Formula	Space group	Functional	Energy above hull [meV/atom]	Cohesive energy [eV/atom]	States at Fermi level [per eV per atom]	Unenhanced Sommerfeld coefficient [mJ/(mol K²)]	Density [g/cm³]	Formation energy with spin-orbit coupling [eV/atom]
Ba2Zn3Sn5	Ibam	r²SCAN	28	2.91	0.27	6.5	6.50	-0.428